First-principles data

* CdSe/MgSe heterostructure, coherently strained to (001)-oriented CdSe: HSE06 + spin-orbit coupling conduction band offset E_c(second layer) − E_c(first layer) 1.27 eV, valence band offset E_v(first layer) − E_v(second layer) 0.695 eV, calculated E_g(first layer) 1.39 eV, calculated E_g(second layer) 3.36 eV
* β-Al0.25Ga1.75O3/β-Ga2O3 on β-Al1.25Ga0.75O3(010): a dielectric-dependent hybrid + spin-orbit coupling conduction band offset E_c(second layer) − E_c(first layer) -0.262 eV, calculated E_g(first layer) 5.501 eV, calculated E_g(second layer) 5.260 eV
* Sr0.5Ba0.5HfO3/BiInO3 heterostructure, coherently strained to (001)-oriented BaZrO3: a dielectric-dependent hybrid + spin-orbit coupling (remark: this method failed a lab check: barrier for electrons) conduction band offset E_c(second layer) − E_c(first layer) -1.734 eV
* β-Al0.25In0.25Ga1.5O3/β-Al1.5In0.25Ga0.25O3 heterostructure, coherently strained to (010)-oriented β-Al0.5Ga1.5O3: a dielectric-dependent hybrid + spin-orbit coupling conduction band offset E_c(second layer) − E_c(first layer) 1.00 eV, calculated E_g(first layer) 5.06 eV, calculated E_g(second layer) 6.30 eV
* In0.6875Al0.3125As/InAs0.4375P0.5625 on InP(001): HSE06 + spin-orbit coupling conduction band offset E_c(second layer) − E_c(first layer) -0.170 eV, valence band offset E_v(first layer) − E_v(second layer) 0.0637 eV, calculated E_g(first layer) 1.00 eV, calculated E_g(second layer) 0.896 eV
* β-Al0.75In0.5Ga0.75O3/β-Ga1.25Al0.75O3 heterostructure, coherently strained to (010)-oriented β-Al1.25In0.5Ga0.25O3: a dielectric-dependent hybrid + spin-orbit coupling conduction band offset E_c(second layer) − E_c(first layer) 0.756 eV, calculated E_g(first layer) 4.964 eV, calculated E_g(second layer) 5.715 eV
* InP/GaP0.375Sb0.625 on InP(110): HSE06 + spin-orbit coupling conduction band offset E_c(second layer) − E_c(first layer) 0.390 eV, valence band offset E_v(first layer) − E_v(second layer) -0.834 eV, calculated E_g(first layer) 1.384 eV, calculated E_g(second layer) 0.940 eV
* ZnO/Zn0.75Mg0.25O heterostructure, coherently strained to (10−10)-oriented ZnO: HSE06 + spin-orbit coupling conduction band offset E_c(second layer) − E_c(first layer) 0.312 eV, calculated E_g(first layer) 2.471 eV, calculated E_g(second layer) 3.019 eV
* ZnSe0.5Te0.5/Hg0.5625Zn0.4375Se on MgS0.1875Se0.8125(001): HSE06 + spin-orbit coupling conduction band offset E_c(second layer) − E_c(first layer) -1.427 eV, valence band offset E_v(first layer) − E_v(second layer) 0.174 eV, calculated E_g(first layer) 1.942 eV, calculated E_g(second layer) 0.689 eV
* Ga0.1875In0.8125As/AlSb0.875As0.125 heterostructure, coherently strained to (001)-oriented InP: HSE06 + spin-orbit coupling conduction band offset E_c(second layer) − E_c(first layer) 1.02 eV, valence band offset E_v(first layer) − E_v(second layer) -0.267 eV, calculated E_g(first layer) 0.421 eV, calculated E_g(second layer) 1.18 eV
* Ga0.5625In0.4375As/InP heterostructure, coherently strained to (110)-oriented InP: HSE06 + spin-orbit coupling conduction band offset E_c(second layer) − E_c(first layer) 0.324 eV, valence band offset E_v(first layer) − E_v(second layer) 0.459 eV, calculated E_g(first layer) 0.601 eV, calculated E_g(second layer) 1.384 eV
* β-AlGaO3/β-AlGa0.5In0.5O3 heterostructure, coherently strained to (−201)-oriented β-Al1.25In0.25Ga0.5O3: a dielectric-dependent hybrid + spin-orbit coupling conduction band offset E_c(second layer) − E_c(first layer) -0.609 eV, calculated E_g(first layer) 6.209 eV, calculated E_g(second layer) 5.104 eV
* Ga0.125Al0.875As/AlSb0.3125P0.6875 heterostructure, coherently strained to (001)-oriented GaAs: HSE06 + spin-orbit coupling conduction band offset E_c(second layer) − E_c(first layer) -0.209 eV, valence band offset E_v(first layer) − E_v(second layer) -0.332 eV, calculated E_g(first layer) 1.965 eV, calculated E_g(second layer) 1.424 eV
* In0.25Al0.3125Ga0.4375As0.6875Sb0.3125/InP on InP(110): HSE06 + spin-orbit coupling conduction band offset E_c(second layer) − E_c(first layer) -0.247 eV, valence band offset E_v(first layer) − E_v(second layer) 0.643 eV, calculated E_g(first layer) 0.988 eV, calculated E_g(second layer) 1.384 eV
* GaAs/Al0.75In0.25P heterostructure, coherently strained to (001)-oriented Al0.75In0.25P: HSE06 + spin-orbit coupling conduction band offset E_c(second layer) − E_c(first layer) -0.168 eV, valence band offset E_v(first layer) − E_v(second layer) 0.977 eV, calculated E_g(first layer) 1.39 eV, calculated E_g(second layer) 2.20 eV
* Si0.65625Ge0.34375/Si0.375Ge0.625 on Si(001): HSE06 + spin-orbit coupling conduction band offset E_c(second layer) − E_c(first layer) 0.112 eV, valence band offset E_v(first layer) − E_v(second layer) -0.295 eV, calculated E_g(first layer) 0.875 eV, calculated E_g(second layer) 0.693 eV
* Zn0.1875Cd0.125Mg0.6875S/Zn0.1875Mg0.8125S0.3125Se0.4375Te0.25 heterostructure, coherently strained to (001)-oriented Zn0.3125Mg0.6875Se: HSE06 + spin-orbit coupling conduction band offset E_c(second layer) − E_c(first layer) 0.137 eV, valence band offset E_v(first layer) − E_v(second layer) -0.944 eV, calculated E_g(first layer) 3.57 eV, calculated E_g(second layer) 2.77 eV
* ZnS0.5625Te0.4375/Hg0.5625Zn0.4375S0.8125Se0.1875 on GaAs(001): HSE06 + spin-orbit coupling conduction band offset E_c(second layer) − E_c(first layer) -1.476 eV, valence band offset E_v(first layer) − E_v(second layer) 0.513 eV, calculated E_g(first layer) 2.200 eV, calculated E_g(second layer) 1.236 eV
* Ba0.5Sr0.5ZrO3/BaSn0.25Ti0.75O3 on PbZr0.5Sn0.5O3(001): a dielectric-dependent hybrid + spin-orbit coupling (remark: this method failed a lab check: barrier for electrons) conduction band offset E_c(second layer) − E_c(first layer) -1.599 eV
* In0.25Al0.25Ga0.5P/Al0.6875Ga0.3125As0.4375P0.5625 on GaAs0.5P0.5(001): HSE06 + spin-orbit coupling conduction band offset E_c(second layer) − E_c(first layer) -0.150 eV, valence band offset E_v(first layer) − E_v(second layer) 0.00845 eV, calculated E_g(first layer) 2.19 eV, calculated E_g(second layer) 2.05 eV
* Si/Ge0.125Si0.875 heterostructure, coherently strained to (110)-oriented Si: HSE06 + spin-orbit coupling conduction band offset E_c(second layer) − E_c(first layer) 0.033 eV, valence band offset E_v(first layer) − E_v(second layer) -0.139 eV, calculated E_g(first layer) 1.123 eV, calculated E_g(second layer) 1.016 eV
* In0.3125Al0.6875As0.6875P0.3125/GaAs heterostructure, coherently strained to (001)-oriented GaAs: HSE06 + spin-orbit coupling conduction band offset E_c(second layer) − E_c(first layer) -0.184 eV, valence band offset E_v(first layer) − E_v(second layer) -0.411 eV, calculated E_g(first layer) 1.90 eV, calculated E_g(second layer) 1.30 eV
* InP/Zn0.1875Cd0.8125S on InP(110): HSE06 + spin-orbit coupling (remark: this method failed a lab check: barrier for electrons) conduction band offset E_c(second layer) − E_c(first layer) -0.170 eV
* Ga0.5Al0.5Sb/Al0.125Ga0.875As0.3125Sb0.6875 heterostructure, coherently strained to (001)-oriented GaSb: HSE06 + spin-orbit coupling conduction band offset E_c(second layer) − E_c(first layer) -0.590 eV, valence band offset E_v(first layer) − E_v(second layer) -0.121 eV, calculated E_g(first layer) 1.184 eV, calculated E_g(second layer) 0.473 eV
* Cd0.5625Zn0.4375Se/In0.25Ga0.75As0.25P0.25Sb0.5 heterostructure, coherently strained to (110)-oriented InP: HSE06 + spin-orbit coupling (remark: this method failed a lab check: barrier for electrons) conduction band offset E_c(second layer) − E_c(first layer) 0.377 eV
* LaLuO3/Bi0.5La0.5ScO3 heterostructure, coherently strained to (001)-oriented BaSnO3: a dielectric-dependent hybrid + spin-orbit coupling (remark: this method failed a lab check: barrier for electrons) conduction band offset E_c(second layer) − E_c(first layer) -2.493 eV
* Ga0.5In0.5As/AlAs heterostructure, coherently strained to (110)-oriented In0.49Ga0.51As: HSE06 + spin-orbit coupling conduction band offset E_c(second layer) − E_c(first layer) 0.718 eV, valence band offset E_v(first layer) − E_v(second layer) 0.422 eV, calculated E_g(first layer) 0.685 eV, calculated E_g(second layer) 1.83 eV
* ZnTe/CdSe0.75S0.25 heterostructure, coherently strained to (001)-oriented ZnTe: HSE06 + spin-orbit coupling conduction band offset E_c(second layer) − E_c(first layer) -1.364 eV, valence band offset E_v(first layer) − E_v(second layer) 0.872 eV, calculated E_g(first layer) 1.989 eV, calculated E_g(second layer) 1.497 eV
* GaAs/In0.3125Al0.6875P on Al0.75Ga0.25As(001): HSE06 + spin-orbit coupling conduction band offset E_c(second layer) − E_c(first layer) 0.00663 eV, valence band offset E_v(first layer) − E_v(second layer) 0.781 eV, calculated E_g(first layer) 1.28 eV, calculated E_g(second layer) 2.07 eV
* Al0.0625In0.9375P/Al0.9375Ga0.0625As0.625P0.375 heterostructure, coherently strained to (001)-oriented GaAs: HSE06 + spin-orbit coupling conduction band offset E_c(second layer) − E_c(first layer) 0.088 eV, valence band offset E_v(first layer) − E_v(second layer) 0.263 eV, calculated E_g(first layer) 1.576 eV, calculated E_g(second layer) 1.927 eV
* Ga0.1875In0.8125P/InP0.75As0.25 heterostructure, coherently strained to (001)-oriented InP: HSE06 + spin-orbit coupling conduction band offset E_c(second layer) − E_c(first layer) -0.175 eV, valence band offset E_v(first layer) − E_v(second layer) -0.100 eV, calculated E_g(first layer) 1.368 eV, calculated E_g(second layer) 1.094 eV
* Si0.28125Ge0.625Sn0.09375/Ge heterostructure, coherently strained to (001)-oriented Ge: HSE06 + spin-orbit coupling conduction band offset E_c(second layer) − E_c(first layer) -0.039 eV, valence band offset E_v(first layer) − E_v(second layer) -0.088 eV, calculated E_g(first layer) 0.843 eV, calculated E_g(second layer) 0.716 eV